Computed values

Crystal	Symmetry	Case	experimental value	Theory	Remark	Result
LaOPZn	P4/nmm, No. 129	Mg_La, at the allowed chemical potentials that minimize its formation energy	-	r²SCAN with HSE06 band edges	-	formation energy (EF = Eg/2) 1.41 eV
F-43m ZnS(110) on Pnma MoO3(100)	-	-	-	r²SCAN+rVV10 with HSE06 band edges	-	hole barrier from ZnS into MoO3 2.64 eV; electron barrier from MoO3 into ZnS 2.84 eV
O3TiZn	P-1, No. 2	(001)-plane biaxial strain: +1%	unstrained O3TiZn (R-3): band gap 3.1 eV	HSE	-	computed minimum direct energy gap 5.009 eV
Er2InLa	P4/mmm, No. 123	-	-	GGA-PBEsol	doubtful: the run may have ended in a false, metastable or unconverged electronic or spin state	density of states within about 0.2 eV of the Fermi energy 4.750 states/eV per atom; Fermi velocity averaged over the Fermi surface 0.665 10⁵ m/s; spin polarisation near the Fermi level -82.19 %
Ag5AlS4	P21	-	-	r²SCAN+rVV10	-	ρ 5.62 g cm⁻³; formation energy with respect to competing phases 28 meV/atom; E_coh 3.59 eV/atom
C16H30Al2N2O2	P-1, No. 2	-	-	r²SCAN+rVV10	-	C44 5.5 GPa; C55 11.7 GPa; C66 7.4 GPa; C14 1.3 GPa; C15 2.2 GPa; C16 -0.2 GPa
ordered VGe0.25Sn0.75	P-43m, No. 215	-	-	r²SCAN+rVV10	not the ground state	density of states within about 0.2 eV of the Fermi energy 2.040 states/eV per atom; spin polarisation near the Fermi level 29.67 %; highest spin moment of any atom 2.393 μ_B
C14H22O8P2S2	P-1, No. 2	-	-	r²SCAN+rVV10 shifted to the HSE06 gap	-	n (λ = 589 nm, E at 50° to b) 1.62; principal refractive index at 589 nm (axis inclined 36° to c) 1.81; n (λ = 589 nm, E at 45° to a) 1.92